## CsTaS3 (Pnma)
r2SCAN+rVV10 results
electron effective mass along the a axis: 0.79 m₀
b-axis electron effective mass: 1.0 m₀
electron effective mass along c: 16 m₀

## SnEuI4 (P2/m)
r2SCAN+rVV10 results
b-axis electron effective mass: 0.26 m₀
electron effective mass along c: 1.1 m₀
electron effective mass along the a axis: 3.2 m₀

## RaBePO4F (Cc)
r2SCAN results
b-axis electron effective mass: 0.40 m₀
effective electron mass m*_e (⊥ to that direction): 0.44 m₀

## NiMn3Cr8S16 (R3m)
r2SCAN results
ab-plane effective electron mass: 5.1 m₀
electron effective mass along c: 6.4 m₀

## TiBi2SrO6 (R3)
r2SCAN results
ab-plane effective electron mass: 3.0 m₀
electron effective mass along c: 1.6 m₀

## PbSbO5P (P-1)
r2SCAN results
electron effective mass at 22° from [110]: 0.53 m₀
electron effective mass at 18° from [1−10]: 0.60 m₀
electron mass 14° off the ab-plane normal: 1.9 m₀

## CdCaRbBr5 (C2/c)
r2SCAN+rVV10 results
electron effective mass at 15° from [10−1]: 0.49 m₀
effective electron mass m*_e (⊥ to that direction): 0.42 m₀

## CuCeRaS3 (Cmcm)
r2SCAN+rVV10 results
electron effective mass along the a axis: 0.43 m₀
b-axis electron effective mass: 0.72 m₀
electron effective mass along c: 1.0 m₀

## Ba8Y4CuW3O24 (I4/mmm)
r2SCAN results
ab-plane effective electron mass: 0.51 m₀

## Nb2Ba2O7 (C2/m)
r2SCAN results
CB effective mass m_e* at 29° from the a* direction: 0.76 m₀
electron effective mass in a direction tilted 29 degrees from the c axis: 0.79 m₀
b-axis electron effective mass: 0.93 m₀

## Bi2Rb3SbTe6 (C2/m)
r2SCAN+rVV10 results
electron effective mass along the a axis: 0.13 m₀
b-axis electron effective mass: 0.13 m₀
conduction-band effective mass normal to the (001) plane: 1.3 m₀

## SnMg3Se4 (I-42m)
r2SCAN+rVV10 results
ab-plane effective electron mass: 0.46 m₀
electron effective mass along c: 1.2 m₀

## Hf7SiO16 (P-1)
r2SCAN results
electron effective mass at 24° from [110]: 2.8 m₀
electron effective mass at 10° from [1−1−1]: 5.4 m₀
electron effective mass at 9° from [101]: 7.4 m₀

## TcCuCl6 (C2/m)
r2SCAN+rVV10 results
electron effective mass at 2° from [101]: 1.1 m₀
b-axis electron effective mass: 16 m₀

## ZnNdSbO (P4/nmm)
r2SCAN results
ab-plane effective electron mass: 0.13 m₀
electron effective mass along c: 2.1 m₀

## PuAcYO6 (P-31c)
r2SCAN results
ab-plane effective electron mass: 25 m₀
electron effective mass along c: 27 m₀

## Np4AgO12 (P-1)
r2SCAN results
electron effective mass along [101]: 1.8 m₀
electron effective mass at 2° from [011]: 2.2 m₀
electron effective mass along [110]: 26 m₀

## CeLaRb2S4 (P2/m)
r2SCAN+rVV10 results
electron mass 3° off the ab-plane normal: 2.0 m₀
b-axis electron effective mass: 2.3 m₀
effective mass m_n* for electrons 3° away from the a axis: 3.2 m₀

## primitive-mixed CuAu copper zinc tin sulfide
r2SCAN results
ab-plane effective electron mass: 0.31 m₀
electron effective mass along c: 0.33 m₀

## Tl2Ni(H2P2O7)2·2H2O (P-1)
r2SCAN+U+rVV10 results
electron effective mass at 21° from [01−1]: 4.0 m₀
electron effective mass at 21° from [111]: 4.7 m₀
electron effective mass at 18° from [1−1−1]: 6.6 m₀

## IrBaCl6 (C2/c)
r2SCAN+rVV10 results
electron effective mass perpendicular to the bc plane: 19 m₀
b-axis electron effective mass: 21 m₀

## Pu2LaRb3S6 (C2/m)
r2SCAN+rVV10 results
electron effective mass along the a axis: 7.5 m₀
b-axis electron effective mass: 8.3 m₀

## CDP (CsH2PO4) (P2_1/m)
r2SCAN results
electron effective mass at 9° from [10−1]: 0.46 m₀
effective electron mass m*_e (⊥ to that direction): 0.49 m₀

## MgSrBaSbAs (Cmc2_1)
r2SCAN+rVV10 results
electron effective mass along the a axis: 0.23 m₀
electron effective mass along c: 0.82 m₀
b-axis electron effective mass: 0.92 m₀

## silver hydrogen phosphate (Ag2HPO4) (P3_112)
r2SCAN results
ab-plane effective electron mass: 0.58 m₀
electron effective mass along c: 0.53 m₀

## ZnFeGeO4 (P4122)
r2SCAN+U results
ab-plane effective electron mass: 0.31 m₀
electron effective mass along c: 0.32 m₀

## Au2MgHF11 (P2_1/c)
r2SCAN+rVV10 results
effective mass m_n* for electrons 2° away from the a axis: 4.3 m₀
b-axis electron effective mass: 29 m₀
electron mass 2° off the ab-plane normal: 43 m₀

## NpMnBa2S6 (C2/m)
r2SCAN results
b-axis electron effective mass: 0.80 m₀
CB effective mass m_e* at 8° from the a* direction: 0.83 m₀
electron effective mass in a direction tilted 8 degrees from the c axis: 1.2 m₀

## Ca2FeReO6 (P21/c)
r2SCAN+U results
b-axis electron effective mass: 2.2 m₀
electron effective mass in a direction tilted 5 degrees from the c axis: 2.8 m₀
CB effective mass m_e* at 5° from the a* direction: 4.8 m₀

## Na2O2·8H2O (C2/c)
r2SCAN+rVV10 results
electron effective mass in a direction tilted 19 degrees from the c axis: 2.2 m₀
effective electron mass m*_e (⊥ to that direction): 0.59 m₀

## UNaI4Br2 (C2)
r2SCAN+U results
effective mass m_n* for electrons 2° away from the a axis: 5.5 m₀
electron mass 2° off the ab-plane normal: 29 m₀
b-axis electron effective mass: 37 m₀

## Ca8P5Br (I-4)
r2SCAN results
ab-plane effective electron mass: 2.1 m₀
electron effective mass along c: 1.1 m₀